DFT results

Calculations on SmGa (space group Cmcm, orthorhombic) with r²SCAN yield a net moment without 4f moments of 0.29 μB per formula unit, a magnetisation without 4f moments of 0.066 T and a spin polarisation at Fermi level percent without 4f moments of 36. Calculations on Pr₇Co₆Al₇ (space group P4/mbm, tetragonal) with r²SCAN yield a net moment without 4f moments of 0.00 μB per formula unit. Calculations on Sm₂Mn₂Fe₁₅ (space group R3̄m, rhombohedral) with r²SCAN yield a net moment without 4f moments of 44.80 μB per formula unit, a magnetisation without 4f moments of 1.94 T and a spin polarisation at Fermi level percent without 4f moments of -66. Calculations on Ho₈CoIn₃ (space group P6₃mc, hexagonal) with r²SCAN yield a net moment without 4f moments of 0.00 μB per formula unit. With r²SCAN, we obtain for alpha-Sm (space group R3̄m, rhombohedral) a net moment without 4f moments of 0.00 μB per formula unit. With r²SCAN, we obtain for PrCo₃P₂ (space group Pmmn, orthorhombic) a net moment without 4f moments of 1.3 μB per formula unit, a magnetisation without 4f moments of 0.18 T and a spin polarisation at Fermi level percent without 4f moments of 32. Calculations on Ho₂CoGe₂ (space group C2/m, monoclinic) with r²SCAN yield a net moment without 4f moments of 0.00 μB per formula unit. Calculations on Tb4Bi3 (space group I-43d) with r2SCAN+rVV10 yield a net moment without 4f moments of 2.66 μB per formula unit, a magnetisation without 4f moments of 0.15 T and a spin polarisation at Fermi level percent without 4f moments of -17.